First-principles data

formula & space group & method & result \\
\hline
W2Mo & Fmmm & DFT-r2SCAN & unit-cell volume 189.8 Å³; number of formula units Z 4 \\
Al2Ni8P & Immm & MACE-MPA-0 (machine-learned potential) & unit cell volume (22 atoms) 255.5 Å³ \\
CrIr3 & Pm-3m & DFT (LDA) & unit cell volume (4 atoms) 53.26 Å³; volume per atom 13.31 Å³ \\
RbK3Br4 & Cmmm & r²SCAN+rVV10 & cell volume (16 atoms) 580.3 Å³ \\
PdNiTcSe6 & P312 & r²SCAN+rVV10 & volume of the conventional unit cell 181.6 Å³; number of formula units Z 1 \\
PtMn2SrTe6 & P-3m1 & DFT-r2SCAN & volume of the unit cell (Z = 1) 316.7 Å³; volume per atom 31.67 Å³ \\
ordered Ge0.5Si0.5S2 & I-4 & DFT-r2SCAN & unit cell volume 279.5 Å³; number of atoms in the cell 12 \\
Mg6CoTe2 & P-62m & DFT-r2SCAN & volume of the unit cell 200.3 Å³; number of formula units Z 1; volume per atom 22.26 Å³ \\
Ta2FeBa3O9 & P-3m1 & DFT-PBEsol & cell volume V 201.3 Å³; number of formula units Z 1 \\
Th3Si2 & P4/mbm & r²SCAN+D4 & volume of the unit cell 254.6 Å³; number of formula units Z 2 \\
YLaO3 & P3m1 & RPBE & unit cell volume 78.40 Å³; number of atoms in the cell 5 \\
ordered Mg0.25Cd0.25Zn0.5S & I-42m & DFT-HSE06 & cell volume (16 atoms) 350.8 Å³ \\
ordered Cs0.5K0.5InPb & P4mm & DFT (LDA) & unit-cell volume 209.2 Å³; number of atoms in the cell 6; volume per atom 34.87 Å³ \\
WFe7 & Im-3m & MACE-MPA-0 (machine-learned potential) & cell volume V (Z = 2) 193.9 Å³ \\
NaCu3TiSe4 & P-43m & DFT-HSE06 & unit cell volume 206.2 Å³; number of atoms in the cell 9 \\
Ni2PtAl5 & I4/mmm & DFT-HSE06 & volume of the conventional unit cell 212.3 Å³; number of atoms in the cell 16 \\
Ti3Hg & Pm-3m & revPBE & unit cell volume 72.28 Å³; number of atoms in the cell 4; volume per atom 18.07 Å³ \\
In2ZnPdIr2Ti3 & Amm2 & DFT-PBEsol & cell volume V (18 atoms) 289.5 Å³ \\
face-centered cubic Ti & - & DFT-PBEsol & cell volume 66.39 Å³; number of atoms in the cell 4 \\
Ni3Hf2S2 & R-3m & DFT-r2SCAN & unit cell volume (hexagonal axes, Z = 3) 306.2 Å³ \\
GaIn2Sc3N6 & P2/m & PET-OMAD-S (machine-learned potential) & conventional cell volume (Z = 1) 136.7 Å³ \\
CdSrPF & P4/nmm & DFT (LDA) & unit-cell volume 150.2 Å³; number of atoms in the cell 8 \\
TaTiVGe3 & Imm2 & DFT-PBEsol & cell volume V (Z = 2) 199.1 Å³ \\
Si2GeO6 & C222 & rigid-ion Morse (force field) & unit cell volume 268.0 Å³; number of atoms in the cell 18 \\
PtLi3NaO4 & P1 & r²SCAN+rVV10 & volume of the unit cell (18 atoms) 195.6 Å³; volume per atom 10.87 Å³ \\
Al2PSb & P3m1 & GAM & unit cell volume 100.8 Å³; number of formula units Z 1 \\
CoFeB & Ima2 & DFT-PBEsol & cell volume V (12 atoms) 102.5 Å³ \\
ordered TiS1.5Se0.5 & P3m1 & optB88-vdW & cell volume (6 atoms) 123.1 Å³ \\
CrV4Ti & C2/m & r²SCAN+rVV10 & cell volume V 161.0 Å³; number of atoms in the cell 12 \\
CsCdSb & P63/mmc & PET-OMAD-S+D3(BJ) (machine-learned potential) & volume of the unit cell 220.4 Å³; number of formula units Z 2 \\
SnNiLaH & Pnma & r²SCAN+rVV10 & unit cell volume (16 atoms) 277.4 Å³; volume per atom 17.34 Å³ \\
MgTeO3 & R-3 & DFT-PBE & cell volume (hexagonal axes, 30 atoms) 529.2 Å³ \\